DFT results

lithium(100) (Im3̄m) deposited on Ca₃SnO(100) (Pm3̄m), fit 2 by r2SCAN+rVV10 (remark: this method failed a lab check: work of separation) → ideal work of separation 1.17 J/m^2
TaCuSi [P6₃/mmc] by LDA (VWN) → density of states within about 0.2 eV of the Fermi energy 0.305 states/eV per atom
Hf₂TiO₆ [P4₂/mnm], (001) surface, t_film = 18.7 Å by r2SCAN meta-GGA → CBM depth below vacuum 1.95 eV
Al₂B₃ [R3̄m], spin-orbit: if heavy by r2SCAN with the coupling to phonons → γ (r2SCAN, with SOC correction if any) 2.88 mJ/(mol K²)